First-principles data

LaIr$_2$B$_2$C in I4/mmm, No. 139 by LDA => unit cell volume 153.0 Å³, number of formula units Z 2
fcc ruthenium metal by GGA-PBE => unit cell volume (4 atoms) 55.59 Å³, volume per atom 13.90 Å³
magnesium boride (Mg$_2$B) in P$\bar{3}$m1, No. 164 by r²SCAN => unit cell volume (Z = 2) 94.99 Å³
C$_7$H$_8$Cl$_2$Pt in C2/c, No. 15 by r2SCAN+rVV10 => unit cell volume 1547 Å³, number of atoms in the cell 144